- Ca2P2Se6 (space group P21/c), electrons: HSE06 + spin-orbit coupling highest power factor over relaxation time (300 K) 13 ×10¹⁰ W/(m K² s), highest power factor over relaxation time (600 K) 26 ×10¹⁰ W/(m K² s), highest power factor over relaxation time (900 K) 30 ×10¹⁰ W/(m K² s)